Computed values

r²SCAN run on ordered Ba1.5Sr0.5AmIrO6 in P-4 finished: density of electronic states at εF = 0.28 per eV per atom
r²SCAN run on Al5PtMg in P4/mmm finished: density of electronic states at εF = 0.30 per eV per atom
r²SCAN run on CuAcO3 in Pm-3m finished: density of electronic states at εF = 0.067 per eV per atom
r²SCAN run on NpSi in Pnma finished: density of electronic states at εF = 0.61 per eV per atom
r²SCAN run on In4CuLa in Cmcm finished: density of electronic states at εF = 0.32 per eV per atom
r²SCAN run on FeNi3Te4 in P-43m finished: density of electronic states at εF = 0.63 per eV per atom
r2SCAN+rVV10 run on C16H12FeN6S4 in P21/c finished: density of electronic states at εF = 0.13 per eV per atom
r²SCAN run on CuRh2Zr3 in Cmmm finished: density of electronic states at εF = 0.73 per eV per atom